DFT results

When K2PbO3 (Cmc21) is calculated with AMSET (on r2SCAN's bands), the μn (photodiode) is 23.2 cm²/(V s) and the mobility μp of holes in the photodiode material is 0.3 cm²/(V s).